[r²SCAN+rVV10] Mn2PtS6 [C2/m], at 300 K: lattice component of thermal conductivity (κl) = 35 W m⁻¹ K⁻¹, isotopically pure κph = 35 W m⁻¹ K⁻¹, lattice thermal conductivity at a grain size of 100 nm = 16 W m⁻¹ K⁻¹, phonon thermal diffusivity Dph = 18 mm²/s, ρc_v = 1.91 MJ/(m³ K), heat-capacity-weighted relative anharmonic linewidth (% of phonon frequency) = 0.29
[r²SCAN+rVV10] Ba3AlAs3 [Cmce], evaluated at temperature T = 300 K: lattice component of thermal conductivity (κl) = 1.1 W m⁻¹ K⁻¹, isotopically pure κph = 1.1 W m⁻¹ K⁻¹, lattice thermal conductivity at a grain size of 100 nm = 0.80 W m⁻¹ K⁻¹, phonon thermal diffusivity Dph = 0.91 mm²/s, ρc_v = 1.22 MJ/(m³ K), heat-capacity-weighted relative anharmonic linewidth (% of phonon frequency) = 2.3
[r2SCAN] AlF3 (aluminum fluoride) [Im-3], evaluated at temperature T = 600 K: lattice component of thermal conductivity (κl) = 8.0 W m⁻¹ K⁻¹, isotopically pure κph = 8.0 W m⁻¹ K⁻¹, lattice thermal conductivity at a grain size of 100 nm = 7.4 W m⁻¹ K⁻¹, phonon thermal diffusivity Dph = 2.3 mm²/s, ρc_v = 3.46 MJ/(m³ K), heat-capacity-weighted relative anharmonic linewidth (% of phonon frequency) = 2.9
[r2SCAN] GaP (gallium phosphide) [P42/mnm], evaluated at temperature T = 300 K: κL along a = 47 W m⁻¹ K⁻¹, b-axis lattice thermal conductivity = 47 W m⁻¹ K⁻¹, κph ∥ c = 67 W m⁻¹ K⁻¹ [experimental value: GaP (F-43m): thermal conductivity = 0.77 W/(cm K) (300 K, n-type), thermal conductivity = 0.8 W/(cm K), or 80 W/(m K)]